Simulation summary

DFT-LDA predicts that lead diselenide (space group Pa$\bar{3}$) has a calculated band-gap energy of 0.36 eV.